Simulation summary

We ran PBEsol on Ag1 Ca2 In1 [P4/mmm] and found that its cell volume V is 103.1 Å³ and its number of formula units Z is 1. We ran r2SCAN+rVV10 on Dy3TeSe2 [P-3m1] and found that its cell volume V is 149.6 Å³ and its number of atoms in the cell is 6. We ran PBEsol on YScAl2O6 [P-3m1] and found that its unit cell volume (Z = 1) is 110.0 Å³. When In3 La1 [Pm-3m] is calculated with PBEsol, the cell volume V is 104.1 Å³ and the number of atoms in the cell is 4. When Au3 K2 P2 Rb1 [R-3m] is calculated with r2SCAN+rVV10, the conventional cell volume (hexagonal axes, Z = 3) is 633.6 Å³. We ran LDA on cubic perovskite STO and found that its unit cell volume (Z = 1) is 57.62 Å³. When zinc-blende cadmium selenide is calculated with PET-MAD-S 1.6 (machine-learned potential), the conventional cell volume is 230.8 Å³ and the number of formula units Z is 4. We ran MACE-MPA-0 (machine-learned potential) on Fe6Al3V2Si [Cmmm] and found that its unit cell volume (Z = 2) is 273.9 Å³. When Bi1 Ge1 S4 Sb1 [I-4m2] is calculated with PET-MAD-S 1.6 (machine-learned potential), the cell volume (14 atoms) is 337.6 Å³. When Al1 Ga1 In2 Se6 [R3] is calculated with PBEsol, the volume of the unit cell (hexagonal axes, 30 atoms) is 692.5 Å³ and the volume per atom is 23.08 Å³. We ran SevenNet-0 (machine-learned potential) on F2 O6 Sc1 Se2 Y1 [Pm] and found that its unit cell volume is 191.6 Å³, its number of formula units Z is 1 and its volume per atom is 15.97 Å³. When CuI2Br [P21/m] is calculated with PBEsol, the unit cell volume is 249.8 Å³ and the number of formula units Z is 2. When In2 N1 Ti2 [R-3m] is calculated with HSE06, the cell volume (hexagonal axes, 15 atoms) is 244.6 Å³. When Ga6 Ir1 Se1 Te1 [P-62c] is calculated with PBEsol, the cell volume is 352.7 Å³ and the number of atoms in the cell is 18. When N5 Nb4 Ta1 [C2/m] is calculated with PBEsol, the conventional cell volume is 210.8 Å³ and the number of formula units Z is 2. We ran r2SCAN+rVV10 on As1 La4 O2 [I4/mmm] and found that its unit cell volume is 650.4 Å³, its number of formula units Z is 4 and its volume per atom is 23.23 Å³.